First-principles data

At the r²SCAN level, Sc2PtSe [Cmcm] shows an unscreened free-carrier plasma energy ħω_p of 3.56 eV, a smallest principal value of unscreened ħω_p of 1.56 eV, a lowest plasmon frequency of 15.36 eV, an α_s (opaque sample) of 55 %, a daylight transmission at 10 nm thickness of 39 % and a width of the hyperbolic region of 0.00 eV.
At the r²SCAN level, Sr2TaNbO6 [Fm-3m] shows an unscreened free-carrier plasma energy ħω_p of 4.80 eV, a lowest plasmon frequency of 2.21 eV, a width of the transparent window on the high-energy side of the plasmon of 0.21 eV, a −ε_1/ε_2 at 633 nm of 1.7, an α_s (opaque sample) of 39 % and a daylight transmission at 10 nm thickness of 91 %.
At the r²SCAN level, Zr4Rh2N [Fd-3m] shows an unscreened free-carrier plasma energy ħω_p of 2.00 eV, an α_s (opaque sample) of 45 %, a daylight transmission at 10 nm thickness of 29 % and a ⟨ε_2^inter⟩ (800–2500 nm) of 42.
At the r²SCAN level, Y3Ag4Al4 [Immm] shows an unscreened free-carrier plasma energy ħω_p of 4.03 eV, a smallest principal value of unscreened ħω_p of 2.52 eV, a lowest plasmon frequency of 12.38 eV, a −ε_1/ε_2 at 633 nm of 0.45, an α_s (opaque sample) of 41 % and a daylight transmission at 10 nm thickness of 42 %.
According to r²SCAN, Ag2Au8Al [C2/m] has an unscreened free-carrier plasma energy ħω_p of 7.22 eV, a smallest principal value of unscreened ħω_p of 6.54 eV, a −ε_1/ε_2 at 633 nm of 3.1, an α_s (opaque sample) of 20 %, a daylight transmission at 10 nm thickness of 52 % and a width of the hyperbolic region of 0.00 eV.
At the r²SCAN level, La12SnSi6 [Im-3] shows an unscreened free-carrier plasma energy ħω_p of 1.11 eV, a lowest plasmon frequency of 12.46 eV, a −ε_1/ε_2 at 633 nm of 0.04, an α_s (opaque sample) of 45 %, a daylight transmission at 10 nm thickness of 24 % and a ⟨ε_2^inter⟩ (800–2500 nm) of 34.
According to r²SCAN, Sc3IrGa2 [P4/mmm] has an unscreened free-carrier plasma energy ħω_p of 3.87 eV, a smallest principal value of unscreened ħω_p of 3.45 eV, a lowest plasmon frequency of 14.27 eV, a −ε_1/ε_2 at 633 nm of 0.02, an α_s (opaque sample) of 44 % and a daylight transmission at 10 nm thickness of 20 %.
According to r²SCAN, PtBe12 [I4/mmm] has an unscreened free-carrier plasma energy ħω_p of 4.19 eV, a smallest principal value of unscreened ħω_p of 3.68 eV, a lowest plasmon frequency of 19.79 eV, an α_s (opaque sample) of 49 %, a daylight transmission at 10 nm thickness of 30 % and a width of the hyperbolic region of 0.00 eV.
At the r²SCAN level, V2FeB2 [P4/mbm] shows an unscreened free-carrier plasma energy ħω_p of 2.92 eV, a smallest principal value of unscreened ħω_p of 2.83 eV, a lowest plasmon frequency of 23.41 eV, an α_s (opaque sample) of 43 %, a daylight transmission at 10 nm thickness of 20 % and a width of the hyperbolic region of 0.00 eV.
At the r²SCAN level, Ba3Cu2 [P-3m1] shows an unscreened free-carrier plasma energy ħω_p of 3.20 eV, a lowest plasmon frequency of 7.88 eV, a −ε_1/ε_2 at 633 nm of 0.51, an α_s (opaque sample) of 46 %, a daylight transmission at 10 nm thickness of 63 % and a width of the hyperbolic region of 0.00 eV.
According to r²SCAN, IrAu8 [I4/mmm] has an unscreened free-carrier plasma energy ħω_p of 5.71 eV, a lowest plasmon frequency of 23.66 eV, a −ε_1/ε_2 at 633 nm of 0.79, an α_s (opaque sample) of 32 %, a daylight transmission at 10 nm thickness of 27 % and a width of the hyperbolic region of 0.00 eV.
At the r²SCAN level, MoNi2Pt2 [C2/m] shows an unscreened free-carrier plasma energy ħω_p of 3.77 eV, a smallest principal value of unscreened ħω_p of 3.19 eV, a −ε_1/ε_2 at 633 nm of 0.05, an α_s (opaque sample) of 32 %, a daylight transmission at 10 nm thickness of 8 % and a width of the hyperbolic region of 0.00 eV.
At the r2SCAN+rVV10 level, La4SbTe3 [Cmmm] shows an unscreened free-carrier plasma energy ħω_p of 4.25 eV, a smallest principal value of unscreened ħω_p of 4.18 eV, a lowest plasmon frequency of 10.59 eV, an α_s (opaque sample) of 58 %, a daylight transmission at 10 nm thickness of 64 % and a width of the hyperbolic region of 0.00 eV.
At the r²SCAN level, ErFe2B2 [I4/mmm] shows an unscreened free-carrier plasma energy ħω_p of 4.23 eV, a smallest principal value of unscreened ħω_p of 3.83 eV, a lowest plasmon frequency of 18.94 eV, an α_s (opaque sample) of 45 %, a daylight transmission at 10 nm thickness of 22 % and a width of the hyperbolic region of 0.00 eV.
According to r²SCAN, Ca2Ni4GaGe3 [P-4m2] has an unscreened free-carrier plasma energy ħω_p of 4.79 eV, a smallest principal value of unscreened ħω_p of 3.94 eV, a lowest plasmon frequency of 15.46 eV, a −ε_1/ε_2 at 633 nm of 0.60, an α_s (opaque sample) of 35 % and a daylight transmission at 10 nm thickness of 37 %.
According to r²SCAN, ZrAlB4 [P6/mmm] has an unscreened free-carrier plasma energy ħω_p of 5.35 eV, a smallest principal value of unscreened ħω_p of 5.29 eV, a lowest plasmon frequency of 21.59 eV, an α_s (opaque sample) of 49 %, a daylight transmission at 10 nm thickness of 34 % and a width of the hyperbolic region of 0.00 eV.
According to r²SCAN, Zr3Mn2Pd [P4/mmm] has an unscreened free-carrier plasma energy ħω_p of 4.90 eV, a smallest principal value of unscreened ħω_p of 4.65 eV, a lowest plasmon frequency of 14.72 eV, a −ε_1/ε_2 at 633 nm of 0.17, an α_s (opaque sample) of 41 % and a daylight transmission at 10 nm thickness of 28 %.
According to r²SCAN, Ti3Fe2 [P4/mmm] has an unscreened free-carrier plasma energy ħω_p of 3.12 eV, a smallest principal value of unscreened ħω_p of 2.25 eV, a lowest plasmon frequency of 10.13 eV, an α_s (opaque sample) of 43 %, a daylight transmission at 10 nm thickness of 13 % and a width of the hyperbolic region of 0.00 eV.
At the r²SCAN level, Pd8Sb2S [C2/m] shows an unscreened free-carrier plasma energy ħω_p of 3.67 eV, a smallest principal value of unscreened ħω_p of 2.56 eV, a −ε_1/ε_2 at 633 nm of 0.12, an α_s (opaque sample) of 43 %, a daylight transmission at 10 nm thickness of 30 % and a width of the hyperbolic region of 0.00 eV.
At the r²SCAN level, PaNiBN [P4/nmm] shows an unscreened free-carrier plasma energy ħω_p of 2.65 eV, a smallest principal value of unscreened ħω_p of 0.75 eV, a lowest plasmon frequency of 18.25 eV, an α_s (opaque sample) of 48 %, a daylight transmission at 10 nm thickness of 29 % and a width of the hyperbolic region of 0.10 eV.
According to r²SCAN, LaAuSn2 [P21/m] has an unscreened free-carrier plasma energy ħω_p of 2.49 eV, a smallest principal value of unscreened ħω_p of 1.36 eV, a lowest plasmon frequency of 12.71 eV, an α_s (opaque sample) of 42 %, a daylight transmission at 10 nm thickness of 19 % and a width of the hyperbolic region of 0.00 eV.
At the r²SCAN level, Th2Zn17-type Dy2Zn17 shows an unscreened free-carrier plasma energy ħω_p of 4.46 eV, a smallest principal value of unscreened ħω_p of 4.37 eV, a lowest plasmon frequency of 12.70 eV, a −ε_1/ε_2 at 633 nm of 0.01, an α_s (opaque sample) of 35 % and a daylight transmission at 10 nm thickness of 14 %.
According to r²SCAN, Y4MgPdZn2 [R-3m] has an unscreened free-carrier plasma energy ħω_p of 3.31 eV, a smallest principal value of unscreened ħω_p of 3.12 eV, a lowest plasmon frequency of 12.07 eV, an α_s (opaque sample) of 44 %, a daylight transmission at 10 nm thickness of 31 % and a width of the hyperbolic region of 0.00 eV.
According to r²SCAN, Nb4Rh5Ga [Pmmm] has an unscreened free-carrier plasma energy ħω_p of 5.61 eV, a smallest principal value of unscreened ħω_p of 3.80 eV, a lowest plasmon frequency of 12.68 eV, a −ε_1/ε_2 at 633 nm of 0.05, an α_s (opaque sample) of 35 % and a daylight transmission at 10 nm thickness of 15 %.
At the r²SCAN level, Sc6InAl [P4/mmm] shows an unscreened free-carrier plasma energy ħω_p of 2.72 eV, a lowest plasmon frequency of 13.13 eV, a −ε_1/ε_2 at 633 nm of 0.45, an α_s (opaque sample) of 43 %, a daylight transmission at 10 nm thickness of 37 % and a width of the hyperbolic region of 0.00 eV.
At the r²SCAN level, Ca2Ru12P7 [P-6] shows an unscreened free-carrier plasma energy ħω_p of 1.74 eV, a smallest principal value of unscreened ħω_p of 1.15 eV, a lowest plasmon frequency of 21.61 eV, an α_s (opaque sample) of 45 %, a daylight transmission at 10 nm thickness of 21 % and a width of the hyperbolic region of 0.00 eV.
According to r2SCAN+rVV10, C16H8Cl3Cu2N4S4Se4 [P-1] has an unscreened free-carrier plasma energy ħω_p of 0.81 eV, a smallest principal value of unscreened ħω_p of 0.25 eV, a lowest plasmon frequency of 0.73 eV, a width of the transparent window on the high-energy side of the plasmon of 0.64 eV, an α_s (opaque sample) of 83 % and a daylight transmission at 10 nm thickness of 71 %.
At the r²SCAN level, Ba2Pd6GaSi [C2/m] shows an unscreened free-carrier plasma energy ħω_p of 3.02 eV, a smallest principal value of unscreened ħω_p of 2.68 eV, an α_s (opaque sample) of 48 %, a daylight transmission at 10 nm thickness of 25 %, a width of the hyperbolic region of 0.00 eV and a ⟨ε_2^inter⟩ (800–2500 nm) of 24.
According to r²SCAN, CrRh2Zn [Fm-3m] has an unscreened free-carrier plasma energy ħω_p of 2.54 eV, a −ε_1/ε_2 at 633 nm of 0.06, an α_s (opaque sample) of 38 %, a daylight transmission at 10 nm thickness of 14 % and a ⟨ε_2^inter⟩ (800–2500 nm) of 50.
At the r²SCAN level, YNiRh2Ga4 [R-3m] shows an unscreened free-carrier plasma energy ħω_p of 4.57 eV, a smallest principal value of unscreened ħω_p of 2.75 eV, a lowest plasmon frequency of 17.07 eV, a −ε_1/ε_2 at 633 nm of 0.26, an α_s (opaque sample) of 40 % and a daylight transmission at 10 nm thickness of 33 %.
According to r²SCAN, Hf3Ni2Ru [P4/mmm] has an unscreened free-carrier plasma energy ħω_p of 4.62 eV, a smallest principal value of unscreened ħω_p of 4.00 eV, a lowest plasmon frequency of 13.63 eV, an α_s (opaque sample) of 44 %, a daylight transmission at 10 nm thickness of 31 % and a width of the hyperbolic region of 0.00 eV.
At the r²SCAN level, MgNi6Ge6 [P6/mmm] shows an unscreened free-carrier plasma energy ħω_p of 3.95 eV, a smallest principal value of unscreened ħω_p of 3.12 eV, a lowest plasmon frequency of 18.19 eV, a −ε_1/ε_2 at 633 nm of 0.05, an α_s (opaque sample) of 43 % and a daylight transmission at 10 nm thickness of 26 %.